ZnGaAsS in R3m, #160 by r2SCAN+rVV10 -> unit cell volume (hexagonal axes, 24 atoms) 504.7 Å³, volume per atom 21.03 Å³
FeCo2Pd2 in I4/mmm, #139 by MACE-MPA-0 (machine-learned potential) -> volume of the conventional unit cell 132.1 Å³, number of atoms in the cell 10, volume per atom 13.21 Å³
Zn6Te5Se in I222, #23 by Stillinger-Weber (force field) (remark: doubtful: it relaxed to a cell whose proportions differ from the given one's by over 8%) -> unit cell volume 629.1 Å³, number of formula units Z 2, volume per atom 26.21 Å³
Ta3Nb5Co8 in Cm, #8 by DFT-r2SCAN -> unit-cell volume 452.4 Å³, number of formula units Z 2, volume per atom 14.14 Å³
Ti2Pt2GeSi in P-4m2, #115 by PET-OMat-S (machine-learned potential) -> unit cell volume (6 atoms) 104.9 Å³
mercury(II) iodide in I-42d, #122 by HSE06+D3 -> cell volume (12 atoms) 459.5 Å³
Pt3Ag2 in I4/mmm by MACE-MPA-0 (machine-learned potential) -> conventional cell volume (Z = 2) 164.3 Å³, volume per atom 16.43 Å³
SnGeBi4Te8 in Cm, #8 by r2SCAN+D3(BJ) -> unit cell volume 937.0 Å³, number of formula units Z 2
MnPd2Ga in I4/mmm, #139 by DFT-r2SCAN -> cell volume (Z = 2) 116.3 Å³
forsterite (magnesium orthosilicate) by DFT-HSE06 -> conventional cell volume 289.8 Å³, number of atoms in the cell 28
NaBiVCl6 in P-31c, #163 by r2SCAN+U+rVV10 -> unit-cell volume (Z = 2) 459.5 Å³
NbMoSeS2 in P-1, #2 by DFT-r2SCAN -> unit cell volume 368.8 Å³, number of formula units Z 4